{"formula": "CaNiF4", "sg": "C2/c", "xc": "r²SCAN+U", "J_s [T]": 0.31}
{"formula": "Ta8Mn", "sg": "I4/mmm", "xc": "r2SCAN", "J_s [T]": 0.13, "P(E_F) [%]": -17}
{"formula": "Sr2MnTiO6", "sg": "Fm-3m", "xc": "r²SCAN+U", "J_s [T]": 0.00}
{"formula": "Ni3Fe2V(PO4)6", "sg": "R3", "xc": "r²SCAN+U", "J_s [T]": 0.14, "P(E_F) [%]": 100}
{"formula": "AcRhSnO6", "sg": "P-31c", "xc": "r2SCAN", "J_s [T]": 0.18, "P(E_F) [%]": -100}
{"formula": "Pd8CuAg2", "sg": "C2/m", "xc": "r2SCAN", "J_s [T]": 0.093, "P(E_F) [%]": -24}
{"formula": "Na3Np3GeS8", "sg": "R-3m", "xc": "r2SCAN", "J_s [T]": 0.32}
{"formula": "Ce2Ni5Zn2", "sg": "R-3m", "xc": "r2SCAN", "J_s [T]": 0.093, "P(E_F) [%]": 47}
{"formula": "KFe3(SeO4)2(OH)6", "sg": "R-3m", "xc": "r²SCAN+U", "J_s [T]": 0.21}
{"formula": "Fe3As", "sg": "Pm-3m", "xc": "r2SCAN", "J_s [T]": 1.97, "P(E_F) [%]": -20}
{"formula": "CuSe3O9", "sg": "Cc", "xc": "r²SCAN+U", "J_s [T]": 0.058}
{"formula": "CaGa3(BO3)4", "sg": "R32", "xc": "r2SCAN", "J_s [T]": 0.060, "P(E_F) [%]": -99}
{"formula": "Fr2NaMgF6", "sg": "Fm-3m", "xc": "r2SCAN", "J_s [T]": 0.070, "P(E_F) [%]": -100}
{"formula": "Ce3NpO8", "sg": "R-3m", "xc": "r²SCAN+U", "J_s [T]": 0.22}
{"formula": "SrLa3Ga2", "sg": "Pmc21", "xc": "r2SCAN", "J_s [T]": 0.059, "P(E_F) [%]": 81}
{"formula": "Gd2Ni2O5", "sg": "P21/m", "xc": "r²SCAN+U", "J_s [T]": 0.00, "energetic preference for ferromagnetism over the lowest-lying alternative ordering [meV per magnetic atom]": -8}
{"formula": "Mn2TaSe6", "sg": "C2/m", "xc": "r²SCAN+rVV10", "J_s [T]": 0.40, "P(E_F) [%]": 73}
{"formula": "TlCuPuSeS2", "sg": "P21/m", "xc": "r²SCAN+rVV10", "J_s [T]": 0.32, "P(E_F) [%]": 66}
{"formula": "AgCu3F6", "sg": "C2/m", "xc": "r2SCAN", "J_s [T]": 0.19, "P(E_F) [%]": -100}
{"formula": "Rb3LiMn2Cl9", "sg": "P-3m1", "xc": "r²SCAN+U+rVV10", "J_s [T]": 0.29, "P(E_F) [%]": 100}
{"formula": "SrPuGeO5", "sg": "C2/c", "xc": "r2SCAN", "J_s [T]": 0.38}
{"formula": "V4WCr3", "sg": "Pmmm", "xc": "r2SCAN", "J_s [T]": 0.18, "P(E_F) [%]": -34}
{"formula": "Cs3VOF5", "sg": "I4mm", "xc": "r²SCAN+U", "J_s [T]": 0.056}
{"formula": "Fe4Ni3", "sg": "P-1", "xc": "r2SCAN", "J_s [T]": 1.97, "P(E_F) [%]": -60}